Calculated properties

Cs2ThI6 (P-3m1) by DFT (PBE) -> conventional cell volume 470.9 Å³, number of atoms in the cell 9, volume per atom 52.32 Å³
Zr5Ir3Au7 (Cmcm) by r2SCAN meta-GGA -> conventional cell volume 1091 Å³, number of atoms in the cell 60, volume per atom 18.19 Å³
Cu2O (Pn-3m) by LAK -> volume of the unit cell 81.69 Å³, number of formula units Z 2
Zn2SnTe4 (P-42m) by r2SCAN meta-GGA -> cell volume (Z = 1) 225.5 Å³
ZnSnO2 (Imma) by SevenNet-l3i5 (machine-learned potential) -> unit-cell volume (Z = 4) 297.9 Å³, volume per atom 18.62 Å³
Hf4Pd2Ag5Au (I4mm) by r2SCAN meta-GGA -> unit cell volume (Z = 2) 428.9 Å³
Hg2Os2O7 pyrochlore by r2SCAN meta-GGA -> cell volume V (88 atoms) 1088 Å³, volume per atom 12.36 Å³
Er2Fe12P7 (P-6) by DFT (PBE) -> unit cell volume (Z = 1) 250.9 Å³
LaVAl2 (Pmma) by r2SCAN meta-GGA -> unit cell volume (48 atoms) 1070 Å³
MgNiF6 (R-3) by r2SCAN meta-GGA -> unit cell volume (hexagonal axes) 263.3 Å³, number of formula units Z 3
TiTaRu2Si4 (P4mm) by PET-OMat-S (machine-learned potential) -> cell volume 119.5 Å³, number of atoms in the cell 8, volume per atom 14.93 Å³
ZrTiVSe6 (Cm) by HSE06+D3(BJ) -> conventional cell volume 390.1 Å³, number of atoms in the cell 18
Sr2Mn2PdSb4 (P4mm) by DFT (PBE) -> volume of the conventional unit cell 232.7 Å³, number of formula units Z 1
Cs4Au2O (Pmma) by r2SCAN+rVV10 -> unit-cell volume 526.8 Å³, number of formula units Z 2
YLuIn2O6 (P-3m1) by DFT (PBEsol) -> unit cell volume (Z = 1) 138.0 Å³, volume per atom 13.80 Å³
Sc2MoO6 (I-42m) by HSE06 hybrid DFT -> unit cell volume 218.7 Å³, number of atoms in the cell 18, volume per atom 12.15 Å³